Formula & Symmetry & Method & Result \\
\hline
Nb6InBi & Pm-3 & r2SCAN+rVV10 & volume of the conventional unit cell 150.5 Å³; number of atoms in the cell 8 \\
In2BAl2P5 & I-4m2 & GFN1-xTB (tight binding) & volume of the conventional unit cell (Z = 2) 427.9 Å³ \\
hcp Pt & - & r²SCAN & volume of the conventional unit cell (2 atoms) 30.91 Å³ \\
half-Heusler ZrRhBi & - & BLYP & volume of the conventional unit cell (12 atoms) 284.1 Å³; volume per atom 23.68 Å³ \\
B-Nb2O5 & C2/c & PBEsol & volume of the conventional unit cell 336.0 Å³; number of formula units Z 4 \\
Sc4Mg3CdSb4Te4 & P4/mmm & r2SCAN+rVV10 & volume of the conventional unit cell (16 atoms) 415.4 Å³ \\
SiGe5 & Imm2 & r²SCAN & volume of the conventional unit cell 267.7 Å³; number of atoms in the cell 12 \\
Y8WNi8Bi7 & F-43m & r²SCAN & volume of the conventional unit cell (96 atoms) 2150 Å³ \\
Ti3WAl2 & P4/mmm & PBEsol & volume of the conventional unit cell 94.79 Å³; number of atoms in the cell 6; volume per atom 15.80 Å³ \\
Au2CdGeS3Te & Cm & HSE06 & volume of the conventional unit cell 402.8 Å³; number of atoms in the cell 16 \\
BaRuNi3O8 & R-3m & r²SCAN & volume of the conventional unit cell (hexagonal axes) 547.7 Å³; number of formula units Z 3 \\
Ir2Rh3Ag & P3m1 & PET-OMat-S (machine-learned potential) & volume of the conventional unit cell (Z = 1) 88.78 Å³; volume per atom 14.80 Å³ \\
Sr3Zn2As2S2 & C2/c & r2SCAN+rVV10 & volume of the conventional unit cell (36 atoms) 893.2 Å³ \\
Eu2YbNbO6 & P21/c & r²SCAN & volume of the conventional unit cell 273.8 Å³; number of formula units Z 2 \\
HfCu2 & P6/mmm & r²SCAN & volume of the conventional unit cell 44.41 Å³; number of formula units Z 1 \\
HfZrNb2O8 & P-4m2 & SevenNet-0 (machine-learned potential) & volume of the conventional unit cell 136.0 Å³; number of formula units Z 1 \\